With PET-OMat-S (machine-learned potential), we obtain for Heusler MnAu₂Al a unit-cell volume (Z = 4) of 259.9 Å³.
Calculations on ordered Rb₀.₅K₀.₅C (Pnma) with r²SCAN yield a conventional cell volume of 405.4 Å³ and a number of atoms in the cell of 16.
With PBEsol, we obtain for BaSrBi2O2Se3 (Cm) a volume of the conventional unit cell of 449.4 Å³ and a number of atoms in the cell of 18.
With PBE+D3(BJ), we obtain for ordered MoS₁.₇₅Se₀.₂₅ (Pm) a unit cell volume of 210.9 Å³ and a number of atoms in the cell of 12.
Calculations on Al3NAs2 (P3m1) with r²SCAN yield a unit cell volume (Z = 1) of 110.0 Å³ and a volume per atom of 18.33 Å³.
Calculations on SbNSe (P2₁/c) with rVV10 yield a volume of the conventional unit cell (Z = 4) of 381.0 Å³.
With r²SCAN, we obtain for Sc₃InS₆ (C2/c) a cell volume V (40 atoms) of 876.4 Å³.
With r2SCAN+rVV10, we obtain for SrSi₂ (P3̄m1) a unit cell volume (Z = 1) of 69.72 Å³ and a volume per atom of 23.24 Å³.
With r²SCAN, we obtain for Bi₂CoMnO₆ (R3) a unit cell volume (hexagonal axes, Z = 3) of 357.9 Å³ and a volume per atom of 11.93 Å³.
With PBEsol, we obtain for GeHfO₄ (P6̄m2) a volume of the unit cell (Z = 2) of 302.8 Å³ and a volume per atom of 25.23 Å³.
With LDA, we obtain for hcp Mg a unit cell volume of 44.52 Å³ and a number of atoms in the cell of 2.
With PBEsol, we obtain for famatinite-type In₀.₇₅Ga₀.₂₅As a cell volume V (16 atoms) of 428.1 Å³.
With PBEsol, we obtain for YbHBr (P4/nmm) a unit cell volume (6 atoms) of 111.7 Å³.
Calculations on Mg₃MnScN₄ (P2/m) with r²SCAN yield a cell volume (Z = 2) of 215.1 Å³.
Calculations on NaBaTiBiO₆ (F4̄3m) with MACE-MPA-0 (machine-learned potential) yield a unit-cell volume of 555.1 Å³ and a number of formula units Z of 4.
Calculations on Ba₂La₃Ti₃O₁₂ (P4/mmm) with PBE yield a unit cell volume (Z = 1) of 290.0 Å³ and a volume per atom of 14.50 Å³.
With r²SCAN, we obtain for CaAu₆Zn₄ (P6̄m2) a unit cell volume (Z = 1) of 197.2 Å³.
With r2SCAN+rVV10, we obtain for YHSe (P-6m2) a cell volume V (Z = 1) of 49.47 Å³ and a volume per atom of 16.49 Å³.
Calculations on Zr₂HfGeO₈ (I4̄) with PET-OMAD-S (machine-learned potential) yield a unit cell volume of 258.9 Å³, a number of atoms in the cell of 24 and a volume per atom of 10.79 Å³.
With r2SCAN+rVV10, we obtain for Be₅P₃ (I4̄m2) a unit cell volume (Z = 2) of 201.8 Å³ and a volume per atom of 12.61 Å³.
Calculations on Ba2Au3Ga (Pmm2) with LDA yield a unit cell volume (6 atoms) of 158.5 Å³.
With LAK, we obtain for NbF₅ (C2/m) a unit cell volume (Z = 8) of 637.4 Å³.
With r²SCAN, we obtain for Ag9Cu (C2/m) a unit cell volume (20 atoms) of 334.9 Å³.
Calculations on WCu (R3̄m) with PBE yield a volume of the unit cell (hexagonal axes) of 86.71 Å³ and a number of atoms in the cell of 6.
With PET-MAD-S 1.6+D3(BJ) (machine-learned potential), we obtain for Ga3InP4 (P3m1) a unit cell volume of 170.1 Å³, a number of atoms in the cell of 8 and a volume per atom of 21.26 Å³.
Calculations on KCaO₆(O₂) (Iba2) with r²SCAN yield a unit-cell volume of 670.8 Å³, a number of atoms in the cell of 40 and a volume per atom of 16.77 Å³.
With PBEsol, we obtain for Ni₃Pd₆Sn₂Bi (P3m1) a volume of the unit cell (Z = 1) of 181.7 Å³.
Calculations on Ti2Pt3 (Immm) with r²SCAN yield a unit-cell volume of 153.9 Å³, a number of formula units Z of 2 and a volume per atom of 15.39 Å³.
With HSE06, we obtain for Cs₂SnPbBr₆ (P4/m) a volume of the unit cell of 405.1 Å³, a number of formula units Z of 1 and a volume per atom of 40.51 Å³.
Calculations on NaLi₄F₅ (R3̄m) with HSE06 yield a volume of the unit cell (hexagonal axes) of 267.0 Å³, a number of formula units Z of 3 and a volume per atom of 8.900 Å³.
With r2SCAN+SOC, we obtain for Fr₂KScBr₂Cl₄ (I4/mmm) a conventional cell volume of 698.1 Å³ and a number of atoms in the cell of 20.
With r2SCAN+SOC, we obtain for VMoPd (P4/nmm) a volume of the unit cell of 87.65 Å³, a number of atoms in the cell of 6 and a volume per atom of 14.61 Å³.